PET-MAD-S 1.6 (machine-learned potential) gives Ti4HfN5 (Immm, #71) a volume of the unit cell of 200.4 Å³ and a number of atoms in the cell of 20.

r²SCAN+U gives CoFe2P3O12 (R-3c, #167) a volume of the unit cell (hexagonal axes, Z = 6) of 1273 Å³ and a volume per atom of 11.79 Å³.

HSEsol predicts that AlZr3S (Cmcm, #63) has a volume of the unit cell of 390.8 Å³ and a number of atoms in the cell of 20.

DFT (r2SCAN) gives cubic rubidium trifluorocadmate (Pm-3m, #221) a volume of the unit cell (5 atoms) of 86.10 Å³.

PET-OMat-S (machine-learned potential) predicts that AlCuTi2 (Cmmm, #65) has a volume of the unit cell (8 atoms) of 122.2 Å³.

DFT (PBEsol) predicts that Ca2BeN2 (I4/mmm) has a volume of the unit cell of 142.2 Å³ and a number of atoms in the cell of 10.

PET-OMAD-S (machine-learned potential) predicts that Ga4PAs2Sb (I-4, #82) has a volume of the unit cell (16 atoms) of 373.1 Å³.

MACE-MPA-0 (machine-learned potential) gives W2RuPt (Pmmm) a volume of the unit cell of 61.42 Å³ and a number of formula units Z of 1.

SevenNet-0 (machine-learned potential) gives Y2LuLaO6 (P3m1, #156) a volume of the unit cell of 142.3 Å³ and a number of atoms in the cell of 10.

DFT (r2SCAN) predicts that Ni2Zn3In (P6/mmm) has a volume of the unit cell (6 atoms) of 85.08 Å³.

MACE-MPA-0 (machine-learned potential) predicts that NbInO2 (R-3m, #166) has a volume of the unit cell (hexagonal axes, 12 atoms) of 182.5 Å³.

rigid-ion Morse (force field) gives rhombohedral barium titanium oxide (R3m, #160) (remark: doubtful) a volume of the unit cell (hexagonal axes, 15 atoms) of 192.3 Å³.

PBE0 gives yttrium tetraboride (P4/mbm, #127) a volume of the unit cell (Z = 4) of 200.8 Å³.

PET-OMat-S (machine-learned potential) gives γ-TiAl (P4/mmm) a volume of the unit cell of 32.46 Å³ and a number of formula units Z of 1.

DFT (PBE) predicts that NbTaP2 (Pmc21, #26) has a volume of the unit cell of 127.9 Å³ and a number of formula units Z of 2.

DFT (LDA) gives Bi4Sm2O9 (Ibam, #72) a volume of the unit cell (60 atoms) of 973.8 Å³ and a volume per atom of 16.23 Å³.

DFT (r2SCAN) predicts that BaPt2Sb2 (P4/nmm) has a volume of the unit cell of 243.4 Å³, a number of atoms in the cell of 10 and a volume per atom of 24.34 Å³.

PET-OMat-S (machine-learned potential) predicts that RuY (P63/mmc, #194) has a volume of the unit cell of 92.75 Å³, a number of atoms in the cell of 4 and a volume per atom of 23.19 Å³.

DFT (r2SCAN) predicts that Zr2SrN2S2 (R-3m, #166) has a volume of the unit cell (hexagonal axes, 21 atoms) of 366.4 Å³.

PBE+U gives Mn9EuEr2 (R-3m, #166) a volume of the unit cell (hexagonal axes) of 577.4 Å³ and a number of atoms in the cell of 36.

vdW-DF2 gives Al4S4BrClI2 (P1, #1) a volume of the unit cell (12 atoms) of 367.3 Å³.

DFT (r2SCAN) predicts that BiRu2O7 (I212121) has a volume of the unit cell (Z = 4) of 528.4 Å³.

PET-OMat-S (machine-learned potential) gives Ni6Pd2Co (C2/m, #12) a volume of the unit cell (18 atoms) of 213.7 Å³.

DFT (LDA) gives cubic BaZrO3 (Pm-3m) a volume of the unit cell (5 atoms) of 71.60 Å³.

SevenNet-0 (machine-learned potential) gives Nb3HfO8 (C222, #21) a volume of the unit cell of 325.2 Å³ and a number of atoms in the cell of 24.

DFT (r2SCAN) gives Hf31PdO64 (Cmm2, #35) a volume of the unit cell of 2141 Å³ and a number of atoms in the cell of 192.

DFT (r2SCAN) predicts that Ga2PbTe4 (C2/m) has a volume of the unit cell of 490.3 Å³ and a number of atoms in the cell of 14.

DFT (r2SCAN) predicts that InSr2Si2 (P4/mbm, #127) has a volume of the unit cell (Z = 2) of 265.3 Å³.

DFT (PBEsol) predicts that Mg3Ir2RuIn3 (P-62m) has a volume of the unit cell of 155.3 Å³ and a number of formula units Z of 1.

SevenNet-0+D3(BJ) (machine-learned potential) predicts that HfZrSr2O6 (Amm2, #38) has a volume of the unit cell of 286.2 Å³ and a number of atoms in the cell of 20.

MACE-MPA-0 (machine-learned potential) predicts that NaBiTi2O6 (C2/m) has a volume of the unit cell of 318.7 Å³ and a number of formula units Z of 2.

DFT (LDA) gives Zr3N4 (C2/m) a volume of the unit cell (14 atoms) of 181.4 Å³ and a volume per atom of 12.96 Å³.